With TPSS, we obtain for B2 RuSc [Pm-3m] a density of states N(E) averaged over approximately EF ± 0.2 eV of 0.857 states/eV per atom and an average Fermi velocity of 5.489 10⁵ m/s.
Calculations on D022 TaAl3 [I4/mmm] with DFT (PBE) yield a density of states N(E) averaged over approximately EF ± 0.2 eV of 0.155 states/eV per atom and an average Fermi velocity of 3.493 10⁵ m/s.